[r2SCAN+rVV10 shifted to the HSE06 gap] (N2H5)2(C6O4Cl2) (P21/c): calculated absorption onset relative to the band gap = 0.08 eV, direct optical absorption onset E_onset at 10 μm⁻¹ = 3.15 eV, direct optical absorption coefficient α at λ = 589 nm = 0.00 per μm, photovoltaic efficiency limit of a 0.5 μm film from direct optical transitions = 7.4 %